According to r2SCAN, VPd12Bi3 (P4/mmm, #123) has a mean Bader basin volume (V) of 10.6 Å³, a mean Bader basin volume (Pd) of 16.6 Å³ and a mean Bader basin volume (Bi) of 18.7 Å³. At the r2SCAN level, Ti7Cr6 (C2/m, #12) shows a mean Bader basin volume (Ti) of 13.4 Å³ and a mean Bader basin volume (Cr) of 17.5 Å³. At the r2SCAN level, Mn4GaGe3 (R3) shows a mean Bader basin volume (Mn) of 12.2 Å³, a mean Bader basin volume (Ga) of 15.1 Å³ and a mean Bader basin volume (Ge) of 17.2 Å³. At the r2SCAN level, Rh2ZnSn4 (R-3m, #166) shows a mean Bader basin volume (Rh) of 20.5 Å³, a mean Bader basin volume (Zn) of 16.1 Å³ and a mean Bader basin volume (Sn) of 22.2 Å³. According to r2SCAN, MgZn2MoN4 (I-42m) has a mean Bader basin volume (Mg) of 5.3 Å³, a mean Bader basin volume (Zn) of 10.9 Å³, a mean Bader basin volume (Mo) of 11.3 Å³ and a mean Bader basin volume (N) of 15.0 Å³. At the r2SCAN level, VNi6Zn (P4/mmm, #123) shows a mean Bader basin volume (V) of 8.9 Å³, a mean Bader basin volume (Ni) of 11.3 Å³ and a mean Bader basin volume (Zn) of 10.5 Å³. According to r2SCAN+U, NaCuPtO4 (C2/m) has a mean Bader basin volume (Na) of 8.6 Å³, a mean Bader basin volume (Cu) of 10.0 Å³, a mean Bader basin volume (Pt) of 12.8 Å³ and a mean Bader basin volume (O) of 13.3 Å³. At the r2SCAN level, ZnAl5 (Amm2, #38) shows a mean Bader basin volume (Zn) of 16.9 Å³ and a mean Bader basin volume (Al) of 15.6 Å³. At the r2SCAN level, Ta3Al (Pm-3n, #223) shows a mean Bader basin volume (Ta) of 18.6 Å³ and a mean Bader basin volume (Al) of 13.6 Å³. At the r2SCAN level, cubic HfP2O7 (Pa-3, #205) shows a mean Bader basin volume (Hf) of 9.8 Å³, a mean Bader basin volume (P) of 2.7 Å³ and a mean Bader basin volume (O) of 17.6 Å³. At the r2SCAN level, La2NiCu3As4 (P-4m2, #115) shows a mean Bader basin volume (La) of 21.2 Å³, a mean Bader basin volume (Ni) of 14.0 Å³, a mean Bader basin volume (Cu) of 13.3 Å³ and a mean Bader basin volume (As) of 21.0 Å³. According to r2SCAN+rVV10, commensurate CDW 1T-TaSe2 (P-1) has a mean Bader basin volume (Ta) of 13.6 Å³ and a mean Bader basin volume (Se) of 26.7 Å³.